Computed values

At the SOGGA level, CaZnVO4 in Imma (remark: doubtful: the cell and its end members may not have kept one structure) shows a formation energy referenced to the Fd-3m phases of Ca2VO4 and Zn2VO4 of 10.10 meV per atom.